Calculated properties

When BaTi2O5 (#5) is calculated with r²SCAN, the conventional cell volume (48 atoms) is 612.6 Å³.

When Ba4As2Te (#9) is calculated with r2SCAN+rVV10, the volume of the conventional unit cell is 1029 Å³ and the number of atoms in the cell is 28.

We ran rVV10 on PbCdBr2I2 (P-1) (remark: doubtful: it relaxed to a cell whose proportions differ from the given one's by over 8%) and found that its unit-cell volume (Z = 1) is 216.8 Å³.

When Sc2TiN (Immm) is calculated with r²SCAN, the cell volume V is 135.9 Å³ and the number of formula units Z is 2.

When Ni2PdZn4 (I4/mmm) is calculated with r²SCAN, the conventional cell volume (14 atoms) is 192.5 Å³.

We ran PBEsol on AlPbP (#160) and found that its unit cell volume (hexagonal axes) is 455.3 Å³, its number of atoms in the cell is 18 and its volume per atom is 25.29 Å³.

We ran PBEsol on La4CuGaO8 (#12) and found that its unit cell volume is 385.1 Å³ and its number of formula units Z is 2.

When SrO (#221) is calculated with PBE0, the unit-cell volume is 29.78 Å³ and the number of formula units Z is 1.

We ran r²SCAN on Ti3InSi2 (#123) and found that its unit cell volume (Z = 1) is 95.11 Å³.

We ran r²SCAN on cubic double perovskite NaBa2OsO6 and found that its unit cell volume is 567.2 Å³ and its number of formula units Z is 4.

When Bi2Te3 (R-3m) is calculated with PBEsol, the volume of the conventional unit cell (hexagonal axes) is 484.4 Å³ and the number of formula units Z is 3.

We ran MACE-MPA-0 (machine-learned potential) on PtCo3 (#69) and found that its unit-cell volume is 196.6 Å³ and its number of formula units Z is 4.